At the r2SCAN level, Sr₂BaO₃ (space group P-3m1, #164) (at 300 K) shows a frequency below which heat is carried (50%) of 61 cm-1 and a frequency below which heat is carried (90%) of 207 cm-1.